DFT-PBEsol run on HfNb2C3 in P-3m1, wavelength: 633, thickness: 10 finished: smallest principal plasma frequency ħω_p = 5.19 eV, intermediate principal plasma energy normalized to the largest = 1, R(633 nm) = 39 %, quasi-static Q_LSPR (−ε1/ε2) at 633 nm = 0.00, lightness L* = 64, CIELAB red–green component = 6